Simulation summary

CsCrP₂O₇ in P2₁/c, at T = 300 K by r2SCAN+U → lattice thermal conductivity 1.7 W/(m K), isotopically pure lattice thermal conductivity 1.7 W/(m K), lattice thermal conductivity in 100 nm grains 1.4 W/(m K), lattice thermal diffusivity 0.85 mm²/s, isochoric heat capacity 1.96 MJ/(m³ K), heat capacity weighted anharmonic linewidth percent of frequency 2.1
SrGa₂SnO₆ in R-3, at T = 300 K by DFT (r2SCAN) → lattice thermal conductivity 6.2 W/(m K), isotopically pure lattice thermal conductivity 6.3 W/(m K), lattice thermal conductivity in 100 nm grains 4.2 W/(m K), lattice thermal diffusivity 2.7 mm²/s, isochoric heat capacity 2.30 MJ/(m³ K), heat capacity weighted anharmonic linewidth percent of frequency 2.5